rutile (TiO$_{2}$) / rigid-ion Morse (force field) / unit cell volume: 62.81 Å³ / number of atoms in the cell: 6
orthorhombic Ti$_{4}$Co$_{2}$Ge$_{3}$ [#38] / r²SCAN / unit cell volume (Z = 2): 263.2 Å³
orthorhombic ordered Sn$_{0.25}$Ge$_{0.75}$Se$_{0.75}$Te$_{0.125}$S$_{0.125}$ [#44] / HSE06 / cell volume V (32 atoms): 776.6 Å³
orthorhombic TaWRu [#38] / r²SCAN+SOC / volume of the conventional unit cell (12 atoms): 190.1 Å³ / volume per atom: 15.84 Å³
Sr2ZnO3 [P-3m1] / sX-LDA / unit cell volume: 81.90 Å³ / number of atoms in the cell: 6
tetragonal rutile SnO$_{2}$ / PBE / unit cell volume: 75.70 Å³ / number of formula units Z: 2 / volume per atom: 12.62 Å³
Co6CuPd [Pmm2] / PET-OMat-S (machine-learned potential) / unit cell volume (Z = 1): 92.85 Å³
tetragonal CaCr$_{4}$Al$_{8}$ [#139] / r²SCAN / unit cell volume: 430.6 Å³ / number of formula units Z: 2
triclinic CsCuS$_{6}$ [#2] / LDA / unit cell volume (32 atoms): 730.9 Å³
monoclinic SnGe$_{7}$ [#8] / PBE / volume of the conventional unit cell: 406.5 Å³ / number of formula units Z: 2 / volume per atom: 25.41 Å³
CuAl2-type CuIn$_{2}$ [#140] / PBEsol / conventional cell volume (12 atoms): 229.2 Å³
tetragonal CeFeRuP$_{2}$ [#119] / PBE / unit cell volume (Z = 2): 153.6 Å³ / volume per atom: 15.36 Å³